Calculated properties

Within r2SCAN+rVV10, uzonite (As<sub>4</sub>S<sub>5</sub>) is found to have an electron effective mass along the b axis of 0.32 mₑ, a m<sub>e</sub>* (7° from [001]) of 0.95 mₑ and an effective electron mass at 7° to the a* axis of 2.9 mₑ.
BaCr<sub>2</sub>Nb<sub>2</sub>O<sub>11</sub> in #5 was studied in r2SCAN+U, where its bulk elastic modulus equals 43 GPa.
Within HSE06 + spin-orbit coupling, p-type conduction in AuPO<sub>4</sub> in #15 is found to have a S (300 K, doping 1e+18 cm⁻³) of 766 uV/K, a S (300 K, doping 1e+19 cm⁻³) of 568 uV/K, a S (300 K, doping 1e+20 cm⁻³) of 371 uV/K and a S (300 K, doping 1e+21 cm⁻³) of 179 uV/K.
CaAl<sub>2</sub>SiO<sub>6</sub> in #15 was studied in r²SCAN, where its elastic stiffness C44 equals 29.3 GPa, its elastic stiffness C55 equals 44.2 GPa, its elastic stiffness C66 equals 51.5 GPa, its elastic stiffness C15 equals 6.2 GPa, its elastic stiffness C25 equals -9.2 GPa and its elastic stiffness C35 equals -21.0 GPa.